compound, symmetry, theory, result
Ni₂RuMo, I4/mmm, HSE06, volume of the conventional unit cell (Z = 2) 98.07 Å³
ScZrGa, P4/nmm, r2SCAN+D3(BJ)-ATM, conventional cell volume (Z = 2) 122.0 Å³; volume per atom 20.33 Å³
Al₂Ga₃PAs₄, Cm, HSE06, cell volume (20 atoms) 448.3 Å³; volume per atom 22.41 Å³
Al₄Sb₃As, P-43m, LDA, unit-cell volume 214.3 Å³; number of formula units Z 1; volume per atom 26.79 Å³